| Compound | Method | Undoped electrical conductivity over relaxation time at 300 K [×10¹⁸ per Ω m s] | Undoped electrical conductivity over relaxation time at 600 K [×10¹⁸ per Ω m s] | Undoped electrical conductivity over relaxation time at 900 K [×10¹⁸ per Ω m s] |
|---|---|---|---|---|
| AlC$_2$Ta$_3$ MAX phase | HSE06 + SOC | 24 | 33 | 45 |